Calculated properties

α-Ce3Al
functional: r²SCAN+D4
spin moment per Ce atom: 0.76 Bohr magnetons